Simulation summary

| crystal | symmetry | functional | remark | result |
|---|---|---|---|---|
| BaCo2Ge2 (barium cobalt germanide) | I4/mmm, No. 139 | DFT-r2SCAN | - | total magnetic moment 0.00 μB/formula unit |
| CaLaH5 | P4/mmm | r2SCANh | - | total spin moment per formula unit 0.00 μB |
| Li2Cu3Ge (lithium copper germanide) | R-3m, No. 166 | DFT-r2SCAN | - | magnetic moment 0.00 μB per formula unit |
| Mn2BrI5 | Amm2 | vdW-DF-cx | another spin order may be lower | net magnetic moment per f.u. 8.0 μB |
| Ra(PF6)2 | R-3m, No. 166 | r2SCAN+rVV10 | - | net magnetic moment 0.00 μB/formula unit |
| Cs3VBr2Cl3 | Cmcm, No. 63 | r2SCAN+U | - | magnetic moment 0.00 μB/formula unit |
| half-Heusler NdPdBi | - | r2SCAN+rVV10 | 4f moments left out | total magnetic moment per formula unit 0.00 μB |
| LiSc3O3 | Pm-3m | DFT-r2SCAN | - | total magnetic moment 1.6 μB per formula unit |
| MoIr2Co | Ama2 | DFT-r2SCAN | other calculations of this phase find no net moment | magnetic moment 1.35 μB/formula unit |
| LiTi4N4 (lithium titanium nitride) | I4/m, No. 87 | DFT-r2SCAN | - | net moment per formula unit 0.00 μB |
| hafnium silicon telluride | P4/nmm, No. 129 | optB86b-vdW | - | total magnetic moment 0.00 μB per formula unit |
| Ba4Fe3CrO8 (barium iron chromium oxide) | P4/mmm, No. 123 | DFT-r2SCAN | - | net moment per formula unit 0.00 μB |